Crystal, Space group, Theory, Remark, Result
kieserite-type FeSO4·H2O, -, B3LYP, -, unit-cell volume 386.6 Å³; number of formula units Z 4
tetragonal CdCs2Po4Sn, I-42m, r2SCAN+rVV10, -, unit-cell volume 655.8 Å³; number of formula units Z 2
monoclinic Au6BiIn2Sb3, Pm, PET-OMat-S (machine-learned potential), -, unit-cell volume (Z = 1) 292.4 Å³
hexagonal Au8BiIn3, P-6m2, DFT-r2SCAN, -, unit-cell volume (Z = 1) 240.2 Å³; volume per atom 20.02 Å³
monoclinic AsCoO4Tl, P21, r2SCAN+U, -, unit-cell volume 453.6 Å³; number of formula units Z 4
tetragonal SeSn2Te, P4/nmm, PET-OMat-S (machine-learned potential), -, unit-cell volume 243.1 Å³; number of formula units Z 2; volume per atom 30.39 Å³
tetragonal thallium monosulfide, I4/mcm, DFT-PBEsol, -, unit-cell volume (Z = 8) 402.3 Å³; volume per atom 25.14 Å³
tetragonal MgPb2S2Se, I4mm, vdW-DF3-opt2, -, unit-cell volume 301.2 Å³; number of atoms in the cell 12; volume per atom 25.10 Å³
monoclinic La2Na2O6Pt, C2, DFT-r2SCAN, -, unit-cell volume 594.0 Å³; number of atoms in the cell 44
hexagonal barium digermanide (BaGe2), P6/mmm, DFT-HSE06, -, unit-cell volume 84.74 Å³; number of formula units Z 1
ThCoSn4, Cmcm, PET-OMat-S (machine-learned potential), doubtful: it relaxed to a cell whose proportions differ from the given one's by over 8%, unit-cell volume (24 atoms) 564.9 Å³
trigonal ordered Cd0.75Mg0.25Se0.75Te0.25, P3m1, DFT-PBEsol, -, unit-cell volume (8 atoms) 234.8 Å³
hexagonal MoNbSe4, P-6m2, optB88-vdW, -, unit-cell volume (Z = 1) 132.7 Å³
tetragonal AlPb, P4/mmm, EAM (force field), -, unit-cell volume 49.12 Å³; number of atoms in the cell 2
perovskite BaZrS3, Pnma, HSEsol, -, unit-cell volume (20 atoms) 485.6 Å³
cubic Ni2PbTb, Fm-3m, DFT-r2SCAN, -, unit-cell volume (16 atoms) 278.7 Å³
Ti3RuCd2, P4/mmm, DFT-PBEsol, -, unit-cell volume (6 atoms) 100.6 Å³
monoclinic GeSeTe, P21/m, vdW-DF3-opt2, -, unit-cell volume 160.6 Å³; number of formula units Z 2
orthorhombic aluminium antimonide (AlSb), Cmcm, DFT-PBE, -, unit-cell volume (24 atoms) 570.0 Å³
monoclinic lithium aluminum tetrafluoride (LiAlF4), P21/c, DFT-r2SCAN, -, unit-cell volume 115.9 Å³; number of formula units Z 2
Ruddlesden-Popper Ba4O10Pb3, -, DFT-r2SCAN, -, unit-cell volume (34 atoms) 565.7 Å³
orthorhombic NbV3W2, Cmmm, DFT-r2SCAN, -, unit-cell volume (24 atoms) 355.2 Å³
bcc arsenic, -, MS2, -, unit-cell volume 35.70 Å³; number of atoms in the cell 2; volume per atom 17.85 Å³
orthorhombic AsBTi2, Cmcm, PET-OMAD-S (machine-learned potential), -, unit-cell volume 212.8 Å³; number of atoms in the cell 16; volume per atom 13.30 Å³